Computed values

amorphous hafnium lanthanum scandium oxynitride (La/(Hf+La+Sc) = 0.29, Sc/(Hf+La+Sc) = 0.2, N/(N+O) = 0.5) by r2SCAN+rVV10 (remark: a learned potential made the glass; this method failed its lab check; its conductivities tend to be low) → Allen-Feldman thermal conductivity (100 K) 0.386 W/(m K), Allen-Feldman thermal conductivity (150 K) 0.520 W/(m K), Allen-Feldman thermal conductivity (200 K) 0.620 W/(m K), Allen-Feldman thermal conductivity (250 K) 0.691 W/(m K), Allen-Feldman thermal conductivity (400 K) 0.803 W/(m K), Allen-Feldman thermal conductivity (500 K) 0.837 W/(m K)